Simulation summary

Q: What does r2SCAN give for monoclinic GaMn2BiS6 [P2_1/m, #11]?
A: The net moment is 0.00 μB/atom.

Task: estimate the HSE06 result for orthorhombic FeLa2Ge4 [Amm2, #38].
Answer: net moment 0.41 μB/atom

Q: What does r2SCAN+U give for monoclinic PuCuAg2O6 [C2/m, #12]?
A: The net moment is 0.10 μB/atom.

Task: estimate the r2SCAN+rVV10 result for tetragonal Na4TeI2 [I4/mmm, #139].
Answer: net moment 0.00 μB/atom

Q: What does r2SCAN give for hexagonal Al6MnSi2 [P-62m, #189]?
A: The net moment is 0.00 μB/atom.

Task: estimate the r2SCAN+U result for monoclinic MnCdCu3SbO6 [C2, #5].
Answer: net moment 0.00 μB/atom

Task: estimate the r2SCAN result for Ti3VIn2N2 [P3m1].
Answer: net moment 0.00 μB/atom

Q: What does r2SCAN give for tetragonal XeCl2 [I4/mmm, #139]?
A: The net moment is 0.00 μB/atom.